{"compound": "RuPd₂Te₂", "space_group": "Ibam, orthorhombic", "method": "r2SCAN meta-GGA", "unscreened plasma energy of free electrons [eV]": 2.66, "least unscreened plasma energy over polarisations [eV]": 2.46, "lowest plasmon [eV]": 16.94, "sunlight absorbed by an opaque piece [%]": 45, "daylight through a 10 nm film [%]": 20, "width of hyperbolic range [eV]": 0.00}
{"compound": "hexagonal Ti₅Si₃", "method": "r2SCAN meta-GGA", "unscreened plasma energy of free electrons [eV]": 2.56, "least unscreened plasma energy over polarisations [eV]": 2.23, "lowest plasmon [eV]": 18.33, "plasmonic quality −ε1/ε2 at 633 nm": 0.02, "sunlight absorbed by an opaque piece [%]": 45, "daylight through a 10 nm film [%]": 23}
{"compound": "Ga₆Ag₆Ca", "space_group": "Immm, orthorhombic", "method": "r2SCAN meta-GGA", "unscreened plasma energy of free electrons [eV]": 5.38, "least unscreened plasma energy over polarisations [eV]": 5.03, "lowest plasmon [eV]": 11.78, "plasmonic quality −ε1/ε2 at 633 nm": 0.89, "sunlight absorbed by an opaque piece [%]": 24, "daylight through a 10 nm film [%]": 20}
{"compound": "IrRh₂Y₄", "space_group": "R3̄m, rhombohedral", "method": "r2SCAN meta-GGA", "unscreened plasma energy of free electrons [eV]": 3.63, "least unscreened plasma energy over polarisations [eV]": 3.56, "lowest plasmon [eV]": 11.20, "plasmonic quality −ε1/ε2 at 633 nm": 0.37, "sunlight absorbed by an opaque piece [%]": 44, "daylight through a 10 nm film [%]": 35}
{"compound": "Zr₆CN₃", "space_group": "R3, rhombohedral", "method": "r2SCAN meta-GGA", "unscreened plasma energy of free electrons [eV]": 2.58, "lowest plasmon [eV]": 14.61, "sunlight absorbed by an opaque piece [%]": 50, "daylight through a 10 nm film [%]": 37, "width of hyperbolic range [eV]": 0.00, "mean interband ε2 from 800 to 2500 nm": 28}
{"compound": "SnHfLiS₄", "space_group": "Imma, orthorhombic", "method": "r2SCAN meta-GGA", "unscreened plasma energy of free electrons [eV]": 2.53, "least unscreened plasma energy over polarisations [eV]": 1.83, "lowest plasmon [eV]": 1.14, "width of clear window above plasmon [eV]": 0.61, "sunlight absorbed by an opaque piece [%]": 73, "daylight through a 10 nm film [%]": 60}
{"compound": "Sn₄Au₂Pt", "space_group": "C2/m, monoclinic", "method": "r2SCAN meta-GGA", "unscreened plasma energy of free electrons [eV]": 6.13, "least unscreened plasma energy over polarisations [eV]": 5.33, "lowest plasmon [eV]": 13.04, "plasmonic quality −ε1/ε2 at 633 nm": 0.40, "sunlight absorbed by an opaque piece [%]": 30, "daylight through a 10 nm film [%]": 17}
{"compound": "CaCu6Sb2", "space_group": "P4/mmm", "method": "r2SCAN meta-GGA", "unscreened plasma energy of free electrons [eV]": 5.33, "least unscreened plasma energy over polarisations [eV]": 5.07, "lowest plasmon [eV]": 13.69, "plasmonic quality −ε1/ε2 at 633 nm": 0.40, "sunlight absorbed by an opaque piece [%]": 40, "daylight through a 10 nm film [%]": 40}
{"compound": "Ag₁₁Ca₃", "space_group": "Immm, orthorhombic", "method": "r2SCAN meta-GGA", "unscreened plasma energy of free electrons [eV]": 5.10, "least unscreened plasma energy over polarisations [eV]": 4.95, "lowest plasmon [eV]": 7.88, "plasmonic quality −ε1/ε2 at 633 nm": 2.0, "sunlight absorbed by an opaque piece [%]": 20, "daylight through a 10 nm film [%]": 45}
{"compound": "AlNi₆Nb", "space_group": "P6̄m2, hexagonal", "method": "r2SCAN meta-GGA", "unscreened plasma energy of free electrons [eV]": 1.88, "least unscreened plasma energy over polarisations [eV]": 1.70, "lowest plasmon [eV]": 16.31, "plasmonic quality −ε1/ε2 at 633 nm": 0.02, "sunlight absorbed by an opaque piece [%]": 37, "daylight through a 10 nm film [%]": 13}
{"compound": "Bi₂PdBa", "space_group": "Cmcm, orthorhombic", "method": "r2SCAN+rVV10", "unscreened plasma energy of free electrons [eV]": 3.54, "least unscreened plasma energy over polarisations [eV]": 2.18, "lowest plasmon [eV]": 10.55, "plasmonic quality −ε1/ε2 at 633 nm": 0.09, "sunlight absorbed by an opaque piece [%]": 46, "daylight through a 10 nm film [%]": 37}
{"compound": "IrCaN", "space_group": "P4₂/mmc, tetragonal", "method": "r2SCAN meta-GGA", "unscreened plasma energy of free electrons [eV]": 5.86, "least unscreened plasma energy over polarisations [eV]": 2.21, "lowest plasmon [eV]": 13.42, "plasmonic quality −ε1/ε2 at 633 nm": 0.66, "sunlight absorbed by an opaque piece [%]": 38}
{"compound": "In₄PtSr", "space_group": "Pmma, orthorhombic", "method": "r2SCAN meta-GGA", "unscreened plasma energy of free electrons [eV]": 3.84, "least unscreened plasma energy over polarisations [eV]": 3.64, "lowest plasmon [eV]": 11.92, "plasmonic quality −ε1/ε2 at 633 nm": 0.36, "sunlight absorbed by an opaque piece [%]": 35, "daylight through a 10 nm film [%]": 16}
{"compound": "Rh₄Mg₈Sr", "space_group": "I4/mmm, tetragonal", "method": "r2SCAN meta-GGA", "unscreened plasma energy of free electrons [eV]": 4.45, "least unscreened plasma energy over polarisations [eV]": 3.47, "lowest plasmon [eV]": 10.89, "plasmonic quality −ε1/ε2 at 633 nm": 0.38, "sunlight absorbed by an opaque piece [%]": 38, "daylight through a 10 nm film [%]": 34}
{"compound": "ZrHfGeC", "space_group": "P6̄m2, hexagonal", "method": "r2SCAN meta-GGA", "unscreened plasma energy of free electrons [eV]": 4.49, "least unscreened plasma energy over polarisations [eV]": 3.13, "lowest plasmon [eV]": 19.18, "sunlight absorbed by an opaque piece [%]": 45, "daylight through a 10 nm film [%]": 23, "width of hyperbolic range [eV]": 0.00}
{"compound": "NbMgSc₂", "space_group": "P4/mmm, tetragonal", "method": "r2SCAN meta-GGA", "unscreened plasma energy of free electrons [eV]": 4.01, "least unscreened plasma energy over polarisations [eV]": 3.28, "lowest plasmon [eV]": 11.63, "plasmonic quality −ε1/ε2 at 633 nm": 0.36, "sunlight absorbed by an opaque piece [%]": 38, "daylight through a 10 nm film [%]": 27}
{"compound": "La4Bi3N2", "space_group": "C2/m", "method": "r2SCAN+rVV10", "unscreened plasma energy of free electrons [eV]": 2.06, "least unscreened plasma energy over polarisations [eV]": 1.00, "lowest plasmon [eV]": 12.36, "sunlight absorbed by an opaque piece [%]": 64, "daylight through a 10 nm film [%]": 43, "width of hyperbolic range [eV]": 0.21}
{"compound": "AlGa₅La₆", "space_group": "Immm, orthorhombic", "method": "r2SCAN meta-GGA", "unscreened plasma energy of free electrons [eV]": 3.42, "least unscreened plasma energy over polarisations [eV]": 3.27, "lowest plasmon [eV]": 12.44, "plasmonic quality −ε1/ε2 at 633 nm": 0.12, "sunlight absorbed by an opaque piece [%]": 37, "daylight through a 10 nm film [%]": 17}
{"compound": "IrLaSiP", "space_group": "P4/nmm, tetragonal", "method": "r2SCAN meta-GGA", "unscreened plasma energy of free electrons [eV]": 3.33, "lowest plasmon [eV]": 16.38, "sunlight absorbed by an opaque piece [%]": 61, "daylight through a 10 nm film [%]": 33, "width of hyperbolic range [eV]": 0.00, "mean interband ε2 from 800 to 2500 nm": 5.3}
{"compound": "Ga₂Ag₇", "space_group": "P3̄1m, trigonal", "method": "r2SCAN meta-GGA", "unscreened plasma energy of free electrons [eV]": 7.42, "least unscreened plasma energy over polarisations [eV]": 7.19, "lowest plasmon [eV]": 8.49, "plasmonic quality −ε1/ε2 at 633 nm": 1.8, "sunlight absorbed by an opaque piece [%]": 19, "daylight through a 10 nm film [%]": 30}
{"compound": "IrTc₃", "space_group": "P6₃/mmc, hexagonal", "method": "r2SCAN meta-GGA", "unscreened plasma energy of free electrons [eV]": 6.38, "least unscreened plasma energy over polarisations [eV]": 5.70, "lowest plasmon [eV]": 11.59, "sunlight absorbed by an opaque piece [%]": 33, "daylight through a 10 nm film [%]": 10, "width of hyperbolic range [eV]": 0.00}
{"compound": "SrRh2Ge2", "space_group": "I4/mmm", "method": "r2SCAN meta-GGA", "unscreened plasma energy of free electrons [eV]": 4.06, "least unscreened plasma energy over polarisations [eV]": 3.54, "lowest plasmon [eV]": 13.58, "sunlight absorbed by an opaque piece [%]": 49, "daylight through a 10 nm film [%]": 32, "width of hyperbolic range [eV]": 0.00}
{"compound": "LaSbTe", "space_group": "P4/nmm, tetragonal", "method": "r2SCAN+rVV10", "unscreened plasma energy of free electrons [eV]": 4.25, "least unscreened plasma energy over polarisations [eV]": 1.39, "lowest plasmon [eV]": 15.18, "sunlight absorbed by an opaque piece [%]": 52, "daylight through a 10 nm film [%]": 58, "width of hyperbolic range [eV]": 0.67}
{"compound": "BiRhBa₃", "space_group": "Pm3̄m, cubic", "method": "r2SCAN+rVV10", "unscreened plasma energy of free electrons [eV]": 1.99, "lowest plasmon [eV]": 8.03, "sunlight absorbed by an opaque piece [%]": 56, "daylight through a 10 nm film [%]": 31, "mean interband ε2 from 800 to 2500 nm": 13}
{"compound": "PtLaSr", "space_group": "Pmmn, orthorhombic", "method": "r2SCAN+rVV10", "unscreened plasma energy of free electrons [eV]": 3.23, "least unscreened plasma energy over polarisations [eV]": 2.58, "lowest plasmon [eV]": 10.70, "plasmonic quality −ε1/ε2 at 633 nm": 0.60, "sunlight absorbed by an opaque piece [%]": 42, "daylight through a 10 nm film [%]": 48}
{"compound": "SnAg₄Mg₂", "space_group": "Immm, orthorhombic", "method": "r2SCAN meta-GGA", "unscreened plasma energy of free electrons [eV]": 6.40, "least unscreened plasma energy over polarisations [eV]": 5.87, "lowest plasmon [eV]": 8.36, "plasmonic quality −ε1/ε2 at 633 nm": 0.79, "sunlight absorbed by an opaque piece [%]": 25, "daylight through a 10 nm film [%]": 27}
{"compound": "Zn₄AuRh", "space_group": "Immm, orthorhombic", "method": "r2SCAN meta-GGA", "unscreened plasma energy of free electrons [eV]": 5.20, "least unscreened plasma energy over polarisations [eV]": 4.19, "lowest plasmon [eV]": 14.11, "plasmonic quality −ε1/ε2 at 633 nm": 0.20, "sunlight absorbed by an opaque piece [%]": 40}
{"compound": "CoRh3Ga2", "space_group": "P4/mmm", "method": "r2SCAN meta-GGA", "unscreened plasma energy of free electrons [eV]": 4.40, "least unscreened plasma energy over polarisations [eV]": 3.97, "lowest plasmon [eV]": 19.54, "sunlight absorbed by an opaque piece [%]": 44, "daylight through a 10 nm film [%]": 19, "width of hyperbolic range [eV]": 0.00}
{"compound": "Al₃InPt₄Ca₂", "space_group": "P4̄m2, tetragonal", "method": "r2SCAN meta-GGA", "unscreened plasma energy of free electrons [eV]": 4.97, "least unscreened plasma energy over polarisations [eV]": 3.85, "lowest plasmon [eV]": 11.12, "plasmonic quality −ε1/ε2 at 633 nm": 0.97, "sunlight absorbed by an opaque piece [%]": 29, "daylight through a 10 nm film [%]": 35}
{"compound": "IrMg₂Si", "space_group": "P6₃/mmc, hexagonal", "method": "r2SCAN meta-GGA", "unscreened plasma energy of free electrons [eV]": 5.20, "least unscreened plasma energy over polarisations [eV]": 1.05, "lowest plasmon [eV]": 17.52, "sunlight absorbed by an opaque piece [%]": 48, "width of hyperbolic range [eV]": 0.61}
{"compound": "V2C", "space_group": "P-3m1", "method": "r2SCAN meta-GGA", "unscreened plasma energy of free electrons [eV]": 2.75, "least unscreened plasma energy over polarisations [eV]": 2.68, "lowest plasmon [eV]": 12.40, "sunlight absorbed by an opaque piece [%]": 42, "daylight through a 10 nm film [%]": 15, "width of hyperbolic range [eV]": 0.00}
{"compound": "YNiGa2", "space_group": "Cmcm", "method": "r2SCAN meta-GGA", "unscreened plasma energy of free electrons [eV]": 4.03, "least unscreened plasma energy over polarisations [eV]": 3.18, "lowest plasmon [eV]": 14.33, "plasmonic quality −ε1/ε2 at 633 nm": 0.27, "sunlight absorbed by an opaque piece [%]": 44, "daylight through a 10 nm film [%]": 28}